Simulation summary

monoclinic lanthanum yttrium indium telluride LaY2In3Te6 [C2/m, no. 12], positive charge carriers (holes) by r2SCAN with spin–orbit coupling (remark: The undoped crystal's own electrons and holes change the coefficient by 10 μV/K or more up to 10¹⁸ per cm³ at 300 K, up to 10¹⁹ at 600 K and up to 10¹⁹ at 900 K, and the second set's often at heavier doping and lower temperature too. Those values hang on the gap, and on giving electrons and holes the same relaxation time. r2SCAN usually makes a gap too narrow. HSE06 gives these bands a gap of 0.28 eV) => Seebeck coefficient at 600 K (doping 1e+18 per cm³) 76 μV/K, Seebeck coefficient at 600 K (doping 1e+19 per cm³) 132 μV/K, Seebeck coefficient at 600 K (doping 1e+20 per cm³) 59 μV/K
HfSnSe2Te2 [P-3m1], -3.6% uniaxial strain along [0001] by r2SCAN+D3(BJ) => lowest optical phonon at the zone centre (negative if imaginary) 26.95 cm⁻¹
orthorhombic cesium sodium tin fluoride CsNaSnF6 [Pbcn, no. 60], Sn-119 Moessbauer spectrometry by r2SCAN => isomer shift against CaSnO3 or SnO2 (Sn) -0.28 mm/s, quadrupole splitting (Sn) -0.21 mm/s, field gradient Vzz (Sn) 2.47 ×10²¹ V/m², field gradient's asymmetry (Sn) 0.57
tetragonal silver mercury tin sulfide Ag2HgSnS4 [I-42m, no. 121] by HSE06 => calculated least direct gap 0.95 eV, calculated band gap with spin-orbit coupling 0.93 eV, calculated least direct gap with spin-orbit coupling 0.93 eV; vs experimental value: Ag2HgSnS4 (orthorhombic): band gap = 1.38 eV (298 K); Ag2HgSnS4 (wurtzite-stannite, Pmn21): band gap = 1.32 eV
tetragonal AmOI [P4/nmm, no. 129] by r2SCAN+rVV10 => net magnetic moment 2.00 μB/atom
trigonal ordered Mg0.5Cd0.5Te [P3m1, no. 156], antisite Te on the Cd sublattice (Te_Cd) by r2SCAN+rVV10 with HSE06 band edges => zero phonon line (hole capture at charge -1) 1.58 eV, relaxation energy (hole capture at charge -1) 0.91 eV, mean phonon energy (hole capture at charge -1) 9 meV, lower bound on the Huang Rhys factor (hole capture at charge -1) 96.9, classical barrier to nonradiative capture (hole capture at charge -1) 0.12 eV, emission peak if radiative (hole capture at charge -1) 0.67 eV
rhombohedral cobalt hafnium fluoride CoHfF6 [R-3, no. 148] by MN12-SX (remark: doubtful) => calculated widest gap near the Fermi level 4.298 eV, calculated gap between filled and empty levels 4.298 eV
tetragonal La-Ni-Al compound LaNi2Al9 [I4_1/amd, no. 141] by r2SCAN => plasma frequency 3.62 eV, rms Fermi velocity 4.57 ×10⁵ m/s, resistivity times mean free path 18.6 ×10⁻¹⁶ Ω m², lowest plasma frequency 3.17 eV, highest plasma frequency 4.37 eV, resistivity times mean free path along best axis 14.1 ×10⁻¹⁶ Ω m²
hexagonal La-Rh-In compound LaRhIn [P-62m, no. 189] by r2SCAN => thermal pressure at 300 K (a) 3.8 MPa/K, thermal pressure at 300 K (b) 3.8 MPa/K, thermal pressure at 300 K (c) 3.8 MPa/K
tetragonal Hf-Nb-Fe-Sn compound HfNbFe4Sn2 [P4/mmm, no. 123] by r2SCAN => density 9.96 g/cm³, energy above competing phases 81 meV/atom, cohesive energy 4.82 eV/atom, states at Fermi level 0.54 per eV per atom
Pm-3m VIr3(100) on Amm2 BaTiO3(010) by r2SCAN+rVV10 => shortest distance across 1.77 Å, interface dipole 1.55 eV
SnNbI6 [C2/m] by r2SCAN+rVV10 => net magnetic moment 0.00 μB/atom
MnPtTiO6 [P-31c] by r2SCAN+U => field gradient Vzz (Mn) -0.37 ×10²¹ V/m², field gradient's asymmetry (Mn) 0.00, quadrupole coupling size (Mn) 2.92 MHz, highest NQR line (Mn) 0.877 MHz, field gradient Vzz (Ti) -1.05 ×10²¹ V/m², field gradient's asymmetry (Ti) 0.00
Mg4Hf2C [P-3m1], (0001) surface, slab: large by the study of adsorption in BEEF-vdW (on RPBE's structures) => spread of the adsorption energy of H over BEEF-vdW's ensemble 0.16 eV, spread of the adsorption energy of N over BEEF-vdW's ensemble 0.70 eV, spread of the adsorption energy of H less that of N over BEEF-vdW's ensemble 0.54 eV
monoclinic Sc6SnAs2Se3 [C2/m, no. 12] by r2SCAN => states at Fermi level with spin-orbit coupling 0.37 per eV per atom
double perovskite Sr2HoRuO6 by r2SCAN => rms displacement along one axis at 0 K (Sr) 0.042 Å, rms displacement along one axis at 0 K (Ho) 0.029 Å, rms displacement along one axis at 0 K (Ru) 0.029 Å, rms displacement along one axis at 0 K (O) 0.059 Å
alpha-GeSe [Pnma] by r2SCAN and r2SCAN+rVV10 => static dielectric constant 19.1
film of cubic BaNbO3 (110) on hexagonal VB2 (10-11) by r2SCAN+rVV10 => work of separation 1.65 J/m², shortest distance across 1.49 Å, contact potential -1.62 eV
rhombohedral ordered Sn0.25Ge0.75Te [R3m, no. 160] by r2SCAN with spin–orbit coupling (remark: The undoped crystal's own electrons and holes change the coefficient by 10 μV/K or more up to 10¹⁸ per cm³ at 300 K, up to 10¹⁹ at 600 K and up to 10¹⁹ at 900 K, and the second set's often at heavier doping and lower temperature too. Those values hang on the gap, and on giving electrons and holes the same relaxation time. r2SCAN usually makes a gap too narrow. HSE06 gives these bands a gap of 0.17 eV) => undoped Seebeck coefficient with scattering by density of states (300 K) 197 μV/K, undoped Seebeck coefficient with scattering by density of states (600 K) 108 μV/K, undoped Seebeck coefficient with scattering by density of states (900 K) 75 μV/K
P-3m1 ZrSe2(0001) on I-42d CuPN2(110) by r2SCAN+rVV10 with HSE06 band edges => valence offset (film less substrate) 0.673 eV, conduction offset (film less substrate) -1.77 eV
RbPdHBr6 [P-1] by r2SCAN+rVV10 => electrons per atom (filled shells, Br 4p) 5.3, band centre from the valence band top (filled shells, Br 4p) -1.94 eV
chalcopyrite MgGeP2 (001)/cubic CdS (100) stack by r2SCAN+rVV10 (remark: not checked against measurements) => valence offset (film less substrate) 0.35 eV, conduction offset (film less substrate) 0.52 eV
monoclinic Fe(TeO3)F [P2_1/c, no. 14], (0 0 1) slab, outermost layer F, subsurface FeO by r2SCAN+U => filled surface states above valence top 0.11 eV, tensile surface stress averaged over directions -0.4 N/m
rhombohedral ordered Mg0.4Zn0.6Se [R3m, no. 160] by DD-r2SCANH+SOC => calculated smallest direct gap 3.130 eV